crystal  theory  remark  result
amorphous Zr55Si37La8 oxide  r²SCAN+rVV10  a learned potential made the glass  specific heat capacity in the harmonic approximation at 500 K 0.614 J/g·K; specific heat capacity in the harmonic approximation at 600 K 0.641 J/g·K
amorphous 61.4HfO2–13.6Nb2O5–25ZrO2 (mol%)  r²SCAN+rVV10  a learned potential made the glass  specific heat capacity in the harmonic approximation at 500 K 0.401 J/g·K; specific heat capacity in the harmonic approximation at 600 K 0.415 J/g·K
a-Si71H29 (ρ = 2.056 g/cm³)  r²SCAN+rVV10  a learned potential made the glass  specific heat capacity in the harmonic approximation at 500 K 0.999 J/g·K; specific heat capacity in the harmonic approximation at 600 K 1.04 J/g·K
amorphous Ag20Ge12Si11S57  r²SCAN+rVV10  a learned potential made the glass  specific heat capacity in the harmonic approximation at 100 K 0.262 J/g·K; specific heat capacity in the harmonic approximation at 150 K 0.334 J/g·K; specific heat capacity in the harmonic approximation at 200 K 0.380 J/g·K; specific heat capacity in the harmonic approximation at 250 K 0.409 J/g·K; specific heat capacity in the harmonic approximation at 300 K 0.427 J/g·K; specific heat capacity in the harmonic approximation at 400 K 0.449 J/g·K
a-Ge11Sb10Te79  r²SCAN+rVV10  a learned potential made the glass  specific heat capacity in the harmonic approximation at 100 K 0.172 J/g·K; specific heat capacity in the harmonic approximation at 150 K 0.189 J/g·K; specific heat capacity in the harmonic approximation at 200 K 0.196 J/g·K; specific heat capacity in the harmonic approximation at 250 K 0.199 J/g·K; specific heat capacity in the harmonic approximation at 300 K 0.201 J/g·K; specific heat capacity in the harmonic approximation at 400 K 0.204 J/g·K